vanadium(IV) oxide(M) | r2SCAN+U | formation energy -2.46 eV per atom; vs experiment: formation enthalpy = -1427.2 kJ/mol for V2O4 (alpha, 298 K)
Li2TaP2 (space group P-3m1) | r2SCAN | formation energy -0.72 eV per atom